AuBe2N [P3m1]
functional: r²SCAN
unit cell volume (8 atoms): 80.64 Å³

CaAgCuF6 [P-31c]
functional: r²SCAN
cell volume: 248.9 Å³
number of formula units Z: 2

In5Ga3Se8 [Pm, No. 6]
functional: PBEsol
conventional cell volume: 385.8 Å³
number of formula units Z: 1

CsRb3Au2HCl [Pm, No. 6]
functional: HSE06
unit cell volume: 322.2 Å³
number of formula units Z: 1

ordered MoAs0.25P1.75 [P1, No. 1]
functional: r²SCAN
unit cell volume (12 atoms): 180.3 Å³
volume per atom: 15.03 Å³

ordered Si0.5Ge1.5C3 [Cm, No. 8]
functional: HSE06
unit-cell volume: 209.6 Å³
number of atoms in the cell: 20
volume per atom: 10.48 Å³

Ba3Si2As4 [C2/c, No. 15]
functional: PBEsol
volume of the unit cell (36 atoms): 1066 Å³
volume per atom: 29.60 Å³

InAl4P2As3 [I-4m2]
functional: r2SCAN+SOC
volume of the unit cell (20 atoms): 457.8 Å³
volume per atom: 22.89 Å³

Au3Al [Fmmm]
functional: PBEsol
remark: doubtful: it relaxed to a cell whose proportions differ from the given one's by over 8%
volume of the conventional unit cell: 265.7 Å³
number of formula units Z: 4
volume per atom: 16.61 Å³

tellurium dioxide [C2/c, No. 15]
functional: rVV10
cell volume V (12 atoms): 193.2 Å³
volume per atom: 16.10 Å³

BiTeI [P42/mmc]
functional: r2SCAN+rVV10
unit cell volume (12 atoms): 469.2 Å³

Ti4Ga5Sn [P4/m]
functional: r²SCAN
unit-cell volume (Z = 1): 162.3 Å³

PdIn2 [Fm-3m, No. 225]
functional: MACE-MPA-0 (machine-learned potential)
cell volume V: 271.6 Å³
number of atoms in the cell: 12

TaSi2C3 [I-4m2, No. 119]
functional: PBEsol
cell volume: 139.4 Å³
number of formula units Z: 2
volume per atom: 11.61 Å³

Ti2GaB2 [Cmmm, No. 65]
functional: r²SCAN
cell volume V (Z = 2): 111.8 Å³
volume per atom: 11.18 Å³

Ba2ZnIrO6 [R-3m, No. 166]
functional: r²SCAN
volume of the conventional unit cell (hexagonal axes): 828.6 Å³
number of atoms in the cell: 60

YbZrOs4 [P-3m1]
functional: r²SCAN
unit-cell volume: 204.8 Å³
number of formula units Z: 2

aluminum [P-62m, No. 189]
functional: PET-OMAD-S (machine-learned potential)
volume of the unit cell (9 atoms): 148.3 Å³
volume per atom: 16.48 Å³

TiPd2Zn [I4/mmm, No. 139]
functional: r2SCAN-L
unit-cell volume (8 atoms): 118.4 Å³

InGa3N3As [P3m1, No. 156]
functional: PET-OMAD-S (machine-learned potential)
unit cell volume: 119.0 Å³
number of formula units Z: 1

TiP2S6 [Fdd2, No. 43]
functional: PET-MAD-S 1.6 (machine-learned potential)
volume of the unit cell: 1880 Å³
number of formula units Z: 8

LiAgB2Si2 [P-3m1, No. 164]
functional: PET-OMat-S (machine-learned potential)
unit cell volume (Z = 1): 82.09 Å³
volume per atom: 13.68 Å³

Li2SiS3 [Cc, No. 9]
functional: r²SCAN
cell volume: 467.3 Å³
number of atoms in the cell: 24

CoSn2F11 [Ibam, No. 72]
functional: r2SCAN+U
unit cell volume (Z = 4): 734.2 Å³

PbHgSe2 [P4/mmm]
functional: PBEsol
unit cell volume: 102.1 Å³
number of atoms in the cell: 4
volume per atom: 25.53 Å³

MgCo8CdB8 [P2/c, No. 13]
functional: r²SCAN
unit cell volume (36 atoms): 324.4 Å³

TaRe2S3Se3 [Cm]
functional: rev-vdW-DF2
volume of the unit cell: 350.5 Å³
number of formula units Z: 2

CrPSe2S2 [C2/m]
functional: r2SCAN+rVV10
unit cell volume: 526.1 Å³
number of formula units Z: 4

Mg3Rh2Pd [P4/mmm, No. 123]
functional: r²SCAN
volume of the conventional unit cell (6 atoms): 90.12 Å³

K2HgSnS4 [I-42m, No. 121]
functional: r²SCAN
unit cell volume (Z = 2): 415.4 Å³

PdCuAsO [P4/nmm, No. 129]
functional: r²SCAN
cell volume V: 132.1 Å³
number of formula units Z: 2

TiVB4 [Immm, No. 71]
functional: r²SCAN
cell volume (Z = 2): 97.42 Å³